Computed values

DFT-r2SCAN gives trigonal SrZrTeO6 in No. 163 an energy above the convex hull of 21 meV atom⁻¹, an atomisation energy per atom of 5.51 eV atom⁻¹, a density of 5.00 g/cm^3 and a ΔE_f with SOC of -2.526 eV atom⁻¹.
DFT (LDA) gives WO3 in P-421m (-1.5% biaxial strain in the (001) plane) (remark: doubtful: the cell's symmetry or starting geometry may have kept it from a lower structure) a computed band gap of 0.53 eV. Measurements on unstrained WO3 (P21/c) find a band gap of 2.8 eV (approximate).
r2SCAN + SOC gives p-type carriers in cubic Cd3BeSe4 in No. 215 a thermoelectric power at 600 K and a carrier density of 1e+18 cm⁻³ of 702 μV K⁻¹, a thermoelectric power at 600 K and a carrier density of 1e+19 cm⁻³ of 504 μV K⁻¹, a thermoelectric power at 600 K and a carrier density of 1e+20 cm⁻³ of 310 μV K⁻¹ and a thermoelectric power at 600 K and a carrier density of 1e+21 cm⁻³ of 148 μV K⁻¹.
r2SCAN+rVV10 predicts that monoclinic Hg2RuF6 in No. 12 has a largest sphere-integrated spin magnetisation of 1.46 Bohr magnetons.